| compound | symmetry | theory | average altermagnetic spin splitting (HSE06) [eV] |
|---|---|---|---|
| BaFe2O3 | I41/amd | DFT-HSE06 | 0.178 |